Calculated properties

crystal & space group & theory & remark & softest optical mode frequency at q = 0 (negative if unstable) [cm^-1] \\
\hline
HfAgPtPd & Pmmm, no. 47 & SevenNet-l3i5 (machine-learned potential) & doubtful: it relaxed to a cell whose proportions differ from the given one's by over 8% & 68.18 \\
pyrite-type SiO2 & Pa-3 & PBE0 & - & 344.4 \\